Task: estimate the HSE06 hybrid DFT result for SnCa2O4 (P4122, No. 91).
Answer: unit cell volume (Z = 4) 407.1 Å³

Task: estimate the DFT (PBE) result for rock-salt ZnO.
Answer: unit cell volume 80.96 Å³, number of formula units Z 4 and volume per atom 10.12 Å³

Q: What does MACE-MPA-0 (machine-learned potential) give for ZnNiSe2 (R-3m, No. 166)?
A: The volume of the conventional unit cell (hexagonal axes) is 210.8 Å³, the number of atoms in the cell is 12 and the volume per atom is 17.57 Å³.

Q: What does r²SCAN+rVV10 give for La4TiAsTe2 (P2/m)?
A: The unit cell volume is 260.7 Å³, the number of atoms in the cell is 8 and the volume per atom is 32.59 Å³.

Q: What does SevenNet-0 (machine-learned potential) give for Cu3MoTi4 (P4mm, No. 99)?
A: The unit cell volume (8 atoms) is 120.2 Å³.

Q: What does r2SCAN meta-GGA give for Ni2Cu3Ga8 (Cmmm)?
A: The volume of the unit cell (Z = 2) is 377.0 Å³.

Q: What does vdW-DF2 give for SnPdS4 (C2/m, No. 12)?
A: The volume of the conventional unit cell is 278.6 Å³, the number of formula units Z is 2 and the volume per atom is 23.22 Å³.

Q: What does PET-OMat-S (machine-learned potential) give for AgDyLa2 (I4/mmm, No. 139)?
A: The unit-cell volume (Z = 4) is 492.3 Å³.

Task: estimate the AM05 result for In3AgLa2 (P3m1, No. 156).
Answer: unit cell volume 161.1 Å³, number of atoms in the cell 6 and volume per atom 26.84 Å³

Q: What does HSE06 hybrid DFT give for Li7Rh (Fm-3m, No. 225)?
A: The unit cell volume (Z = 4) is 493.5 Å³.

Q: What does vdW-DF-cx give for CuRuBa2N (P4/mmm, No. 123)?
A: The cell volume is 120.7 Å³ and the number of atoms in the cell is 5.

Task: estimate the r²SCAN+rVV10 result for Al2NaRbSe4 (I422, No. 97).
Answer: unit cell volume 405.3 Å³, number of atoms in the cell 16 and volume per atom 25.33 Å³

Task: estimate the rev-vdW-DF2 result for ScB2N3 (Amm2, No. 38).
Answer: cell volume 225.7 Å³ and number of atoms in the cell 24

Q: What does r2SCAN meta-GGA give for Al4Ta (R-3m, No. 166)?
A: The unit cell volume (hexagonal axes) is 249.0 Å³ and the number of atoms in the cell is 15.

Task: estimate the r²SCAN+rVV10 result for VKOF3 (Cm, No. 8).
Answer: conventional cell volume 354.0 Å³ and number of atoms in the cell 24

Q: What does DFT (PBE) give for Rh12As7 (P-6, No. 174)?
A: The unit-cell volume is 281.4 Å³ and the number of atoms in the cell is 19.